DFT results

* Lu4O12Zr3 [P1, no. 1], F_O center, 1a position (0.07, 0.6, 0.9), optimal growth conditions for forming this defect: r2SCAN with HSE06 band edges formation energy for EF in the middle of the band gap -0.98 eV
* La2YFe3Si6 [C2/m], +1.12% shear strain between [100] and [010]: DFT (LDA) calculated E_gap 0.00 eV
* orthorhombic Ni2Si(101)/hexagonal SrCuAs(11-20) interface: r2SCAN+rVV10 shortest nearest-neighbor distance across the interface 2.31 Å, interface dipole potential step ΔV 1.65 eV
* AuAg2In [I4/mmm], (100) surface, 4.1 Å film: r2SCAN+SOC (remark: doubtful: it includes the strain energy of another functional's geometry) γ_surf 0.85 J m-2
* As2GdPd3 [C2/m, no. 12]: DFT (r2SCAN) number of 5d electrons per gadolinium atom in filled states 2.0, Gd 5d-band center vs. EF (occupied states) -3.04 eV, number of 4f electrons per gadolinium atom in filled states 7.1, Gd 4f-band center vs. EF (occupied states) -5.90 eV, number of 4d electrons per palladium atom in filled states 9.2, Pd 4d-band center vs. EF (occupied states) -3.48 eV
* baddeleyite-type HfO2, Ti_Hf–Ca_Hf center: hybrid DFT (HSE06) binding energy of the complex (Ca_Hf′′ + Ti_Hf^{×} → (Ca_Hf–Ti_Hf)′′, positive means attraction) 0.35 eV, binding energy of the complex (Ca_Hf′′ + Ti_Hf′ → (Ca_Hf–Ti_Hf)′′′, positive means attraction) -0.31 eV
* L12 NbRh3(110)/hexagonal AlN(11-20) interface: r2SCAN+rVV10 shortest nearest-neighbor distance across the interface 2.06 Å
* Bi6O12U [R-3, no. 148]: DFT (r2SCAN) Vzz at the Bi nucleus -30.1 ×10²¹ V/m², ηQ(Bi) 0.57, unsigned quadrupole coupling constant (QCC) of Bi 307 MHz, max. NQR freq. (Bi) 49.9 MHz, Vzz at the U nucleus 1.63 ×10²¹ V/m², ηQ(U) 0.00
* tetragonal Hf3Ge(110)/SiC(110) [F-43m] interface: r2SCAN+rVV10 shortest nearest-neighbor distance across the interface 2.21 Å, interface dipole potential step ΔV -1.10 eV
* BaTe2O6 [Cmcm], S on O's site, site 4c at 0 0.73 0.25: r2SCAN with HSE06 band edges (remark: further charges may be stable) zero-phonon line energy E_ZPL for capture of an electron by the defect with charge +1 2.31 eV, structural relaxation energy after a defect of charge +1 captures an electron 0.73 eV, average phonon energy for electron capture in charge state +1 47 meV, lower limit on the Huang–Rhys factor for electron capture by a center of charge +1 15.5, classical NMP barrier (e⁻ capture, initial charge state +1) 0.84 eV, PL peak position for radiative electron capture by the +1 charge state 1.57 eV
* Hf6AgAs2 [P-62m]: DFT (r2SCAN) (ρλ)_max (worst transport axis) 43.5 ×10⁻¹⁶ Ω m²
* antiperovskite CTlY3 [Pm-3m, no. 221]: DFT (r2SCAN) Vzz at the Y nucleus -22.4 ×10²¹ V/m², ηQ(Y) 0.00, Vzz at the Tl nucleus 0.00 ×10²¹ V/m², Vzz at the C nucleus 0.00 ×10²¹ V/m²
* SrCO3 [P63/mmc]: DFT (r2SCAN) formation energy from the elements -2.31 eV per atom [expt.: SrCO3 (Pnma): formation enthalpy -1220.1 kJ/mol, or -2.5291 eV/atom (298 K)]
* I3Sc [R-3, no. 148], Zn_Sc center: DD-RSH-CAM (remark: further charges may be stable) (−1/0) defect level above the top of the valence band 0.81 eV, (−1/0) defect level below the bottom of the conduction band 3.17 eV
* NiSn4 [P4/nbm, no. 125], (100) surface, 12.5 Å thick: DFT (r2SCAN) calculated E_gap 0.00 eV
* tetragonal CrO3Sr [P4/mmm, no. 123]: hybrid DFT (HSE06) calculated Eg^dir 0.38 eV